We ran r2SCAN meta-GGA on BaPd4Si4 (space group I4/m) and found that its bare intraband plasma frequency ħω_p is 1.96 eV, its smallest principal value of unscreened ħω_p is 1.64 eV, its lowest plasmon energy is 12.23 eV, its total solar absorptance of an opaque surface is 53 %, its VLT (10 nm film) is 19 % and its energy width ΔE of the hyperbolic window is 0.00 eV.
We ran r2SCAN meta-GGA on BaCuIn6 (space group P4/mmm) and found that its interband imaginary permittivity ε″ at 3 eV is 15 and its interband imaginary permittivity ε″ at 5 eV is 3.4.
When the (101) LaIr2Ge2 surface (space group P4/nmm) (outermost layer a half-occupied layer of La, subsurface IrGe) is calculated with r2SCAN meta-GGA, the surface energy per unit area is 1.4 J/m^2.
When Ni5IrPt6 (space group Immm) is calculated with r2SCAN meta-GGA, the nearest-neighbour bond length d(Ni–Pt) is 2.59 Å and the nearest-neighbour bond length d(Ni–Ir) is 2.67 Å.
We ran PET-OMat-S (machine-learned potential) on MnPdCoNi5 (space group Amm2) and found that its transverse elastic wave velocity in the polycrystal is 2.812 km/s and its elastic Debye temperature θD is 413.5 K.
We ran r2SCAN meta-GGA on Mg4CuIn3 (space group P4/mmm) and found that its average Bader charge of Mg is 1.47 e, its average Bader charge of Cu is -1.93 e and its average Bader charge of In is -1.32 e.
When Nb6MoPd (space group Cmmm) (at p = 3 GPa) is calculated with MACE-MPA-0 (machine-learned potential), the cell volume per atom is 17 Å^3/atom.
When KSr2OsO5 (space group Immm) is calculated with r2SCAN shifted to the HSE06 gap, the static refractive index n(0) is 2.15, the high-frequency dielectric constant is 4.64, the index of refraction at 589 nm is 2.37, the double refraction at long wavelengths is 0.359, the Δn(589 nm) is 0.677 and the direct-transition absorption onset at α = 1 × 10⁴ cm⁻¹ is 2.67 eV.
We ran r2SCAN meta-GGA on Na2PuO2Cl4 (space group C2/m) and found that its theoretical energy band gap is 1.4 eV.
When Ba3BiRu2O9 (space group C2/c) is calculated with r2SCAN meta-GGA, the EFG Vzz (Bi) is 4.75 ×10²¹ V/m², the asymmetry parameter of the electric field gradient at Bi is 0.92, the Bi quadrupolar coupling magnitude is 48.5 MHz, the max. NQR freq. (Bi) is 7.50 MHz, the EFG Vzz (Ru) is -9.73 ×10²¹ V/m² and the asymmetry parameter of the electric field gradient at Ru is 0.12.
We ran DFT (PBEsol) on Li2O (lithium oxide) (space group Fm-3m) ([111] axis strained uniaxially by +3%) and found that its harmonic mean of the directional hole effective masses is 1.374 mₑ, its E_strain is 2.679 meV per atom and its tension-positive uniaxial stress is 3.885 GPa.
We ran r2SCAN+rVV10 on CdC10N2H8I2 (space group Cmmm) and found that its convex hull distance ΔE_hull is 194 meV per atom, its cohesive energy of the solid is 4.85 eV atom⁻¹, its density is 2.73 g/cm³ and its ΔHf (incl. SOC) is -0.085 eV atom⁻¹.